Calculated properties

| Compound | Symmetry | Case | Functional | Remark | Result |
|---|---|---|---|---|---|
| wolframite-type ScNbO4 (011) surface | - | top layer O, then Sc | r2SCAN | - | surface energy σ 1.3 J/m² |
| monoclinic NaHfVSe4 | Cm | - | r2SCAN+rVV10 | - | abs(m_spin) on V (SOC) 1.81 μB |
| Y2Pd3ZnGa4 | P-4m2 | - | r2SCAN | - | ħω_p (intraband, unscreened) 5.19 eV; lowest bare plasma energy over all polarisations 3.43 eV; position of the lowest plasmon resonance 13.54 eV; quasi-static Q_LSPR (−ε1/ε2) at 633 nm 0.99; solar absorptivity of the opaque material 32 %; T_lum (film thickness 10 nm) 42 % |
| rhombohedral Ni3S2 | R32 | - | r2SCAN | - | nearest-neighbour Ni–S distance 2.24 Å |
| monoclinic Ca2MnGe2 | C2/m | - | r2SCAN | - | shear elastic modulus 43.6 GPa; E 103 GPa; lateral contraction ratio ν 0.19; crystal density 4.14 g/cm3; incompressibility K 54.6 GPa; elastic anisotropy index Aᵁ 0.24 |
| cubic perovskite CsCaF3 | - | Cs(i), growth conditions giving the lowest defect formation energy | r2SCAN with HSE06 band edges | further charges may be stable | energy of defect formation with the Fermi level at the gap centre 1.79 eV |
| NaYGe2O6 | C2/c | - | r2SCAN shifted to the HSE06 gap | - | photon energy hν at the 1 per micron onset of direct absorption 5.71 eV; calculated absorption onset relative to the band gap 0.28 eV; photon energy hν at the 10 per micron onset of direct absorption 6.39 eV; direct optical absorption coefficient α at λ = 589 nm 0.00 per μm; photovoltaic efficiency limit of a 0.5 μm film from direct optical transitions 0.0 % |
| trigonal PbAl2Si2O8 | P-3 | - | MS0 | - | volume per atom 14 A^3/atom |
| rhombohedral CsTmS2 | R-3m | Tm(i) | r2SCAN+rVV10 with HSE06 band edges | - | zero-phonon line for hole capture in charge state +2 2.11 eV; structural relaxation energy after a defect of charge +2 captures a hole 0.29 eV; average phonon energy ⟨ħω⟩ for hole trapping at a defect of charge +2 31 meV; lower limit of the Huang-Rhys parameter for hole capture at q = +2 9.1; ΔEb (classical, nonradiative hole capture, q = +2) 2.91 eV; Eem (radiative h⁺ capture, initial charge +2) 1.82 eV |
| tetragonal Ca2Ir4InGe3 | P-4m2 | uniaxial [001] strain of -3.6%, laterally clamped | HSE06 | - | calculated band gap 0.0 eV |
| PtIn2 on 4H-SiC(0001) | - | - | r2SCAN | - | interface energy 1.71 J/m² |
| rhombohedral Mg3MoO6 | R-3 | holes | HSE06 + SOC | The holes are so heavy that they may hop rather than move in bands, which the calculation assumes | Seebeck coefficient (1e+18 cm⁻³ doping, 600 K) 813 μV K⁻¹; Seebeck coefficient (1e+19 cm⁻³ doping, 600 K) 614 μV K⁻¹; Seebeck coefficient (1e+20 cm⁻³ doping, 600 K) 416 μV K⁻¹; Seebeck coefficient (1e+21 cm⁻³ doping, 600 K) 214 μV K⁻¹ |
| monoclinic LiVS3 | Cm | - | HSE06 | - | calculated band gap 1.8 eV |
| InI2Br | P1 | - | r2SCAN+rVV10 | - | volume per atom 37 A^3/atom |
| tetragonal RhIr2Ga3 | P4/mmm | - | r2SCAN | - | volume per atom 14 A^3/atom |
| monoclinic SrNp2S5 | P21/c | 237Np Mössbauer spectrum | r2SCAN | - | mean isomer shift δ with respect to NpAl2 0.00 mm/s |
| cubic ScCrZn4 | F-43m | - | r2SCAN | - | EFG tensor eigenvalue Vzz for Sc 0.00 ×10²¹ V/m²; EFG tensor eigenvalue Vzz for Cr 0.00 ×10²¹ V/m²; EFG tensor eigenvalue Vzz for Zn 0.30 ×10²¹ V/m²; EFG asymmetry parameter η at the Zn site 0.00; magnitude of e²qQ/h at the Zn site 0.883 MHz; frequency of the uppermost Zn NQR line 0.265 MHz |
| cubic Mo3Fe3C | Fd-3m | - | r2SCAN | - | E_f 0.0 eV atom⁻¹ |
| tetragonal Cu3Hg2Ga3Ge4Te16 | P-4 | temperature: 300 | r2SCAN | - | largest eigenvalue of κ_lat (r2SCAN, phonon BTE, T = 300 K) 1.64 W/m·K; mean κ_lat at room temperature with no phonon–isotope scattering (r2SCAN phonon BTE) 1.46 W/m·K; four-phonon contribution to the total scattering rate of heat-carrying phonons at room temperature (BTE, r2SCAN) 14.1 %; phonon mean free path at 50% cumulative lattice thermal conductivity at room temperature (BTE, r2SCAN) 69.8 nm; r2SCAN-BTE κl ∥ a at room temperature 1.35 W/m·K; phonon thermal conductivity along b at room temperature from r²SCAN Boltzmann transport calculations 1.35 W/m·K |
| trigonal CdBiSb (11-20) surface | P3m1 | 8.5 Å thin film | PBEsol | - | surface energy σ 0.4 J/m² |
| tetragonal Sc2HfAl | P4/mmm | - | r2SCAN | - | magnetization M 0.4 μ_B/atom |
| YIrH6 | R-3m | - | HSE06 | - | calculated min. direct gap 3.79 eV |
| monoclinic Sr3BiO6 (001) surface | P21/c | top layer half a layer of O, then O and Sr | r2SCAN | - | vacuum work function 4.3 eV |
| Ta2WB2 | - | (100) film, ~12 Å thick, indexed on the ordered crystal's axes, outermost Ta replaced by Ti | HSE06 | - | vacuum work function 4.0 eV |